Computed values

Sr5Al2As6 (space group Pbam, #55), at 300 K; r2SCAN+rVV10; phonon thermal conductivity along the a axis 2.4 W/(m K); κL along b 2.0 W/(m K); κL along c 3.6 W/(m K)